First-principles data

MACE-MPA-0 (machine-learned potential) run on PdSi (palladium silicide) (space group P213) finished: unit-cell volume (8 atoms) = 113.2 Å³
DFT-r2SCAN run on Pt2NiGe4 (platinum nickel germanide) (space group R-3m) finished: unit-cell volume (hexagonal axes) = 348.4 Å³, number of atoms in the cell = 21
r²SCAN+rVV10 run on TlRe3Br10 (space group C2/m) finished: unit-cell volume (56 atoms) = 1584 Å³
PET-OMat-S (machine-learned potential) run on GaAl2As3 (space group I-4m2) finished: unit-cell volume = 283.6 Å³, number of formula units Z = 2
revPBE+D3(BJ) run on rock-salt CsH (space group Fm-3m) finished: unit-cell volume = 268.3 Å³, number of formula units Z = 4
r²SCAN+D3(BJ) run on ScIn2AlO6 (scandium indium aluminum oxide) (space group Cm) finished: unit-cell volume = 233.6 Å³, number of formula units Z = 2
HSE12s run on Nb3C2P (space group P63/mmc) finished: unit-cell volume = 149.3 Å³, number of formula units Z = 2
MACE-MPA-0 (machine-learned potential) run on Li2TiTeO6 (space group R3) finished: unit-cell volume (hexagonal axes, Z = 3) = 334.3 Å³, volume per atom = 11.14 Å³
revTPSS run on LaScAl2O6 (space group Imm2) finished: unit-cell volume = 206.8 Å³, number of atoms in the cell = 20
DFT-r2SCAN run on Li3Fe5S8 (lithium iron sulfide) (space group Pm) finished: unit-cell volume = 320.5 Å³, number of atoms in the cell = 16
DFT-r2SCAN run on BaAgScF6 (space group P-31c) finished: unit-cell volume (Z = 2) = 324.4 Å³
r²SCAN+rVV10 run on spinel CdIn2S4 finished: unit-cell volume (56 atoms) = 1285 Å³, volume per atom = 22.95 Å³